{"compound": "Mn2Pd7Au3", "space_group": "Fmmm", "system": "neutral vacant Pd site, 8f (0.25, 0.25, 0.25), under palladium-rich growth conditions", "method": "r2SCAN", "formation energy E_f [eV]": 1.21}
{"compound": "ScAuS2", "space_group": "P3m1", "method": "PBEsol", "electron band mass [m₀]": 0.79}
{"compound": "K4VBr6", "space_group": "R-3c", "method": "r2SCAN+U+rVV10", "ΔE_hull [meV/atom]": 0.0, "theoretical density [g/cm^3]": 3.31}
{"compound": "TlEuMo2O8", "space_group": "P4/nnc", "system": "at 300 K", "method": "r2SCAN", "50% thermal conductivity accumulation frequency at 100 nm grain size [cm-1]": 93, "90% thermal conductivity accumulation frequency at 100 nm grain size [cm-1]": 327}
{"compound": "TlVTeO6", "space_group": "Ima2", "system": "temperature: 300", "method": "Boltzmann equation in the hybrid HSE06", "orientation-averaged phonon thermal conductivity at room temperature calculated with the HSE06 hybrid functional [W/mK]": 1.74, "lattice thermal conductivity along the least conductive direction at room temperature (BTE, HSE06) [W/mK]": 1.16, "ratio of maximum to minimum directional lattice thermal conductivity at room temperature from the Boltzmann transport equation with HSE06": 2.10, "mean phonon Γ/ω (HSE06, 300 K) [%]": 4.0, "wave-like tunneling fraction of κ_L at room temperature from the Boltzmann transport equation with HSE06 [%]": 27.65}
{"compound": "NbMn2Al5", "space_group": "I4/mmm", "method": "r2SCAN", "DOS(E_F) [per eV per atom]": 0.41}
{"compound": "RbCdRhF6", "space_group": "Imma", "method": "r2SCAN shifted to the HSE06 gap", "refractive index for 589 nm light polarised parallel to the a-axis": 1.65, "index of refraction for b-polarized light (589 nm)": 1.56, "index of refraction for c-polarized light (589 nm)": 1.56}
{"compound": "Na3Nd2TbSe6", "space_group": "C2/m", "method": "HSE06", "remark": "4f levels left out", "calculated band gap E_g [eV]": 2.54}
{"compound": "CaNi5Al7", "space_group": "Imm2", "method": "r2SCAN", "resistivity × MFP, worst axis [×10⁻¹⁶ Ω m²]": 20.2}
{"compound": "MgCoBO4", "space_group": "Pnma", "system": "Al on Mg's site", "method": "r2SCAN with HSE06 band edges", "ZPL (h⁺ capture at q = 0) [eV]": 3.26, "E_rel (h⁺ capture at q = 0) [eV]": 0.50, "mean phonon energy E_ph for capture of a hole by the 0 charge state [meV]": 76, "lower limit on the Huang–Rhys factor for hole capture by a center of charge 0": 6.6, "classical barrier ΔE_b for non-radiative hole capture in the 0 charge state [eV]": 3.83, "emission maximum assuming radiative hole capture by a center of charge 0 [eV]": 2.76}
{"compound": "antiperovskite Sc3InC", "space_group": "Pm-3m", "method": "r2SCAN", "modulus of rigidity (G) [GPa]": 89, "elastic modulus [GPa]": 209}
{"compound": "Sr2CoTiO6", "space_group": "Fm-3m", "method": "r2SCAN+U", "cell volume per atom [A^3/atom]": 11.2}
{"compound": "spinel CdRh2O4", "system": "(211) slab", "method": "r2SCAN", "surface energy γ [J/m^2]": 1.84}
{"compound": "Ca3Si4", "space_group": "P63/m", "method": "r2SCAN shifted to the HSE06 gap", "long-wavelength refractive index": 4.26, "high-frequency relative permittivity": 18.2, "589 nm refractive index": 4.23, "static electronic birefringence": 0.081, "589 nm birefringence": 0.127, "direct optical absorption onset E_onset at 1 μm⁻¹ [eV]": 0.84}
{"compound": "LaRu2Zn2C", "space_group": "P4/mmm", "method": "PBEsol+SOC", "average DOS within approximately ±0.2 eV of the Fermi level [states/eV per atom]": 0.505}
{"compound": "Al(H2PO2)3", "space_group": "C2/c", "method": "r2SCAN", "hole effective mass at 9° from the normal to the ab plane [m₀]": 5.4, "m_h* along b [m₀]": 8.1, "effective hole mass along a direction 9° from the a axis [m₀]": 25}
{"compound": "LaRhGa", "space_group": "P4/nmm", "method": "r2SCAN", "L*": 78, "a* coordinate in CIELAB color space": -2, "CIELAB yellow-blue coordinate b*": 3, "C* value in CIELAB color space": 3}
{"compound": "La2Ir4GaSn3", "space_group": "P-4m2", "method": "r2SCAN", "small-sphere absorption in water over the 400–700 nm range [μm²/μm³]": 17, "small-sphere absorption in water over the 700–1350 nm range [μm²/μm³]": 5.9}
{"compound": "CaAg2Zn", "space_group": "Pnma", "method": "r2SCAN", "electric field gradient (EFG) V_zz at calcium nuclei [×10²¹ V/m²]": 1.69, "η_Q(Ca)": 0.74, "absolute value of eQV_zz/h at the calcium nucleus [MHz]": 1.67, "highest nuclear quadrupole resonance frequency of calcium [MHz]": 0.336, "electric field gradient (EFG) V_zz at silver nuclei [×10²¹ V/m²]": -6.24, "η_Q(Ag)": 0.89}
{"compound": "Rb3TeF", "space_group": "Pm-3m", "system": "+2% biaxial strain parallel to (001)", "method": "r2SCAN", "strain energy per atom [meV/atom]": 3.700, "average in-plane stress (tensile positive) [GPa]": 0.841}
{"compound": "ScAlSe3", "space_group": "Ama2", "method": "r2SCAN and r2SCAN+rVV10", "remark": "signs depend on the cell's orientation", "clamped-ion electro-optic coefficient r33 [pm/V]": 1.27, "clamped-ion electro-optic coefficient r23 [pm/V]": 0.06, "clamped-ion electro-optic coefficient r51 [pm/V]": -0.91, "clamped-ion electro-optic coefficient r13 [pm/V]": -0.91, "clamped-ion electro-optic coefficient r42 [pm/V]": 0.04}
{"compound": "amorphous silicon-selenium (37 at.% Si and 63 at.% Se)", "method": "r2SCAN+rVV10", "remark": "a learned potential made the glass", "mass per unit volume [g/cm^3]": 3.29}
{"compound": "perovskite LaTmO3", "system": "vacant La site, in the growth limit that most favours this defect", "method": "r2SCAN with HSE06 band edges", "formation energy E_f of the defect with charge +3 for a Fermi level at the top of the valence band [eV]": 2.89, "formation energy E_f of the defect with charge +1 for a Fermi level at the top of the valence band [eV]": 3.46, "formation energy E_f of the defect with charge 0 for a Fermi level at the top of the valence band [eV]": 5.39, "formation energy E_f of the defect with charge -1 for a Fermi level at the top of the valence band [eV]": 5.93, "formation energy E_f of the defect with charge -2 for a Fermi level at the top of the valence band [eV]": 7.25, "formation energy E_f of the defect with charge -3 for a Fermi level at the top of the valence band [eV]": 8.78}
{"compound": "Cs2NaBiCl6", "space_group": "Fm-3m", "system": "electrons", "method": "HSE06+SOC", "absolute Seebeck coefficient S(T = 300 K) at doping level N = 1e+18 cm⁻³ [uV/K]": -564, "absolute Seebeck coefficient S(T = 300 K) at doping level N = 1e+19 cm⁻³ [uV/K]": -368, "absolute Seebeck coefficient S(T = 300 K) at doping level N = 1e+20 cm⁻³ [uV/K]": -191, "absolute Seebeck coefficient S(T = 300 K) at doping level N = 1e+21 cm⁻³ [uV/K]": -84}